DFT (r2SCAN) gives orthorhombic Ga2Mo2NbB4 in Immm a conventional cell volume (Z = 2) of 194.2 Å³ and a volume per atom of 10.79 Å³.
hybrid DFT (HSE06) predicts that tetragonal lithium sodium sulfate in I-4 has a conventional cell volume of 175.7 Å³ and a number of atoms in the cell of 14.
DFT (r2SCAN) predicts that Hf3Mn2Ga6 in Pmmn has a conventional cell volume of 363.0 Å³ and a number of formula units Z of 2.
DFT (PBEsol) gives tetragonal Ru5NbGe4 in P4/mmm a conventional cell volume of 138.4 Å³, a number of formula units Z of 1 and a volume per atom of 13.84 Å³.
hybrid DFT (HSE06) gives cubic Sc4As3Se in Pm-3m a conventional cell volume of 162.3 Å³ and a number of atoms in the cell of 8.
DFT (r2SCAN) predicts that cubic YP6 in Pm-3m has a conventional cell volume (7 atoms) of 178.6 Å³.
HSE06+D3 gives monoclinic Bi2SrO4 in C2/m a conventional cell volume (28 atoms) of 481.0 Å³ and a volume per atom of 17.18 Å³.
DFT (r2SCAN) gives monoclinic cesium dimolybdate in P2_1/c a conventional cell volume of 851.0 Å³ and a number of formula units Z of 4.
BLYP gives orthorhombic Sb2Te5 in Fdd2 a conventional cell volume (56 atoms) of 2675 Å³.
DFT (r2SCAN) gives cubic MoTi in Pm-3m a conventional cell volume of 31.36 Å³ and a number of atoms in the cell of 2.
DFT (PBE) gives monoclinic SnSi2O6 in C2 a conventional cell volume (18 atoms) of 267.4 Å³.
DFT (r2SCAN) predicts that monoclinic Ca3PF3 in P2_1/m has a conventional cell volume of 288.6 Å³, a number of atoms in the cell of 14 and a volume per atom of 20.61 Å³.
SOGGA11 gives monoclinic NiRu2PtGe4 in Pm a conventional cell volume of 123.0 Å³ and a number of formula units Z of 1.
DFT (r2SCAN) predicts that triclinic V3Se4 in P-1 (remark: doubtful: it relaxed to a cell whose proportions differ from the given one's by over 8%) has a conventional cell volume of 137.3 Å³ and a number of formula units Z of 1.
r²SCAN+D3(BJ) predicts that tetragonal selenium in P4_2/mnm (remark: doubtful: the k-mesh, or the interpolation on it, may be too coarse) has a conventional cell volume (4 atoms) of 106.8 Å³ and a volume per atom of 26.71 Å³.
BLYP gives CdZn5O6 in P3m1 a conventional cell volume (12 atoms) of 162.8 Å³.
DFT (r2SCAN) gives tetragonal SnHf2Sr3O9 in P4/mmm a conventional cell volume of 205.7 Å³, a number of formula units Z of 1 and a volume per atom of 13.71 Å³.
SevenNet-l3i5 (machine-learned potential) gives tetragonal Fe4HfGe2 in P4_2/mnm a conventional cell volume of 184.7 Å³ and a number of formula units Z of 2.
PET-OMat-S (machine-learned potential) gives AgTaO3 in Pm-3m a conventional cell volume of 63.87 Å³, a number of formula units Z of 1 and a volume per atom of 12.77 Å³.
r²SCAN+rVV10 gives orthorhombic GaPdF7 in C222_1 a conventional cell volume (Z = 4) of 410.4 Å³.
DFT (r2SCAN) gives monoclinic SnHgCs2 in C2 a conventional cell volume (Z = 6) of 1183 Å³.
MS0 predicts that trigonal Al2P in P-3m1 has a conventional cell volume (6 atoms) of 100.0 Å³.
hybrid DFT (HSE06) gives monoclinic Sn2Pb4S2TeSe3 in Cm a conventional cell volume of 694.7 Å³ and a number of formula units Z of 2.
optB88-vdW gives cobalt triantimonide skutterudite a conventional cell volume of 762.2 Å³, a number of atoms in the cell of 32 and a volume per atom of 23.82 Å³.